Formula; Space group; Method; Result
orthorhombic In2GaAlSb2As2; Pmm2; PET-OMat-S (machine-learned potential); "conventional cell volume (8 atoms) 238.2 Å³; volume per atom 29.77 Å³"
Ca2HfTaSb4; P2/m; MACE-MPA-0 (machine-learned potential); "conventional cell volume 216.2 Å³; number of formula units Z 1"
TiTaAu; P4/nmm; TM; "conventional cell volume 102.1 Å³; number of formula units Z 2"
triclinic Li4RuOsO7; P1; r2SCAN meta-GGA; "conventional cell volume 129.5 Å³; number of atoms in the cell 13; volume per atom 9.960 Å³"
orthorhombic FeCo3B4; Pmm2; r2SCAN meta-GGA; "conventional cell volume 61.68 Å³; number of atoms in the cell 8; volume per atom 7.710 Å³"
cubic K2ScIO6; Fm-3m; r2SCAN meta-GGA; "conventional cell volume 508.0 Å³; number of formula units Z 4"
C-type Er2Si2O7; -; HSE06 hybrid DFT; "conventional cell volume 280.5 Å³; number of atoms in the cell 22"
spinel MgSc2Se4; Fd-3m; r2SCAN meta-GGA; conventional cell volume (Z = 8) 1393 Å³
cubic Cs4KMn3Br12; Im-3m; r2SCAN+U+rVV10; conventional cell volume (40 atoms) 1322 Å³
cubic La4PdGa12; Im-3m; r2SCAN meta-GGA; "conventional cell volume 704.5 Å³; number of atoms in the cell 34"
matlockite (PbFCl); -; AM05; "conventional cell volume 122.3 Å³; number of atoms in the cell 6; volume per atom 20.38 Å³"
InAl3P2Sb2; Amm2; HSE06 hybrid DFT; "conventional cell volume 413.9 Å³; number of formula units Z 2"
B19 WIr; -; DFT (PBEsol); "conventional cell volume (Z = 2) 58.98 Å³; volume per atom 14.75 Å³"
tetragonal Be2SiO4; I-4; r2SCAN meta-GGA; "conventional cell volume 119.6 Å³; number of formula units Z 2"
orthorhombic Ag2Nb(S2)(P2S6); Pnma; r2SCAN0; "conventional cell volume 2240 Å³; number of atoms in the cell 104"
tetragonal MgCu2SiSe4; I-42m; DFT-LDA; "conventional cell volume 345.2 Å³; number of formula units Z 2"